[r²SCAN] TiV2Al3 (Cmmm): first-neighbor distance r(V–V) = 2.65 Å, V–Al nearest-neighbor distance = 2.71 Å, first-neighbor distance r(Al–Al) = 2.77 Å, Ti–Al nearest-neighbor distance = 2.77 Å
[HSE06 + SOC] tetragonal Ru₂Ge₃: thermopower S (undoped, T = 600 K) = 506 uV/K, thermopower S (undoped, T = 900 K) = 330 uV/K
[GGA-PBEsol] MgPbSe₂ (R3m): frequency of the lowest Γ-point optical mode (negative values denote imaginary frequencies) = 74.96 1/cm
[r2SCAN+U] Na₃Cr(PO₄)₂ (C2/m): energy above the convex hull = 0.0 meV/atom, theoretical density = 3.32 g/cc